1. MnNbSe3 (space group No. 11): rVV10 avg. NN distance at the Nb site (7 neighbors) 2.743 angstrom